Task: estimate the hybrid DFT (HSE06) result for CuVO2 (C2/m).
Answer: scattering efficiency of the strongest Raman line above 50 cm⁻¹ in HSE06 293.5 10⁻⁹ per cm and steradian, scattering efficiency of all the Raman lines above 50 cm⁻¹, longitudinal ones aside, in HSE06 514.4 10⁻⁹ per cm and steradian, share of the strongest Raman line in the spectrum's area, in HSE06 57 % and highest vibration at Γ, without the longitudinal shift, in HSE06 702 cm⁻¹

Task: estimate the DFT (r2SCAN) result for AgCoLa₂N (P4/mmm).
Answer: elastic constant (C11) 153 GPa, elastic constant (C12) 48.5 GPa, elastic constant (C13) 51.8 GPa, elastic constant (C33) 224 GPa, elastic constant (C44) 30.3 GPa and elastic constant (C66) 30.3 GPa

Task: estimate the r²SCAN+rVV10 result for Pmmn CuTe(001) grown on P2₁2₁2₁ BeO₂H₂(101).
Answer: shortest distance across 2.76 Å and interface dipole 0.0719 eV

Q: What does hybrid DFT (HSE06) give for Kᵢ migration in BN (hexagonal, singly positive) (remark: this method missed its lab check)?
A: The migration barrier (within the (0 0 1) plane) is 0.19 eV.

Q: What does r²SCAN + SOC give for Sr₃Li₄Sb₄ (Immm) (remark: The undoped crystal's own electrons and holes change the coefficient by 10 μV/K or more up to 10²⁰ per cm³ at 300 K, up to 10²¹ at 600 K and up to 10²¹ at 900 K, and the second set's often at heavier doping and lower temperature too. Those values, of which some even have their sign reversed, hang on the overlap, and on giving electrons and holes the same relaxation time. r2SCAN can close a real gap. HSE06 gives these bands no gap)?
A: The undoped conductivity over relaxation time (a, 300 K) is 22 ×10¹⁸ per Ω m s, the undoped conductivity over relaxation time (a, 600 K) is 24 ×10¹⁸ per Ω m s, the undoped conductivity over relaxation time (a, 900 K) is 27 ×10¹⁸ per Ω m s, the undoped conductivity over relaxation time (b, 300 K) is 57 ×10¹⁸ per Ω m s, the undoped conductivity over relaxation time (b, 600 K) is 62 ×10¹⁸ per Ω m s and the undoped conductivity over relaxation time (b, 900 K) is 68 ×10¹⁸ per Ω m s.

Q: What does r²SCAN+rVV10 give for RuY₇Br₁₂ (R3̄)?
A: The volume is 30 Å³/atom.

Q: What does DFT (r2SCAN) give for Co4GeB (Pnma) (remark: the magnetic order is undecided)?
A: The net moment is 0.0 μB/atom.

Task: estimate the DFT (r2SCAN) result for a chlorine atom occupying a sulfur lattice site adjacent to a chlorine atom occupying a sulfur lattice site (Cl(S)–Cl(S)) in cubic ZnS (remark: the host may rearrange around Cl_S–Cl_S(0)).
Answer: metastable transition level above valence band (+1/0) 1.84 eV